First-principles data

Q: What does r2SCAN give for TiReSi (P-62m)?
A: The magnetic moment per formula unit is 0.00 μB.

Q: What does PBE give for KPO3 (Pnma)?
A: The net magnetic moment is 0.00 μB per formula unit.

Q: What does r2SCAN give for BaLaCuRuO6 (P1)?
A: The magnetic moment is 0.00 μB per formula unit.

Task: estimate the r2SCAN result for Be2SiS2Br4 (Fdd2).
Answer: M_tot 0.00 μB per formula unit

Task: estimate the r²SCAN+rVV10 result for Bi3ScS6 (P21/c).
Answer: magnetic moment per formula unit 0.00 μB

Q: What does r2SCAN give for MoGa2 (Fddd)?
A: The total magnetic moment per formula unit is 0.00 Bohr magnetons.

Task: estimate the r2SCAN result for MgMn3As2 (P4/nmm).
Answer: net moment 0.00 μB/formula unit

Q: What does HSE06 give for LuY15Ag16Se32 (P1)?
A: The magnetic moment per formula unit is 0.00 μB.

Task: estimate the PBEsol result for Co4Ni3Cu (Pmmm) (remark: another spin order may be lower).
Answer: M_tot 8.56 μB per formula unit

Q: What does r2SCAN give for TiWN2 (P-6m2)?
A: The net magnetic moment is 0.00 μB per formula unit.

Q: What does PBE+U give for La3Sb3V2O14 (P1)?
A: The net moment is 0.02 μB/formula unit.

Task: estimate the HSE06+D3 result for LuBrF2 (Pmmn).
Answer: total magnetic moment per formula unit 0.00 μB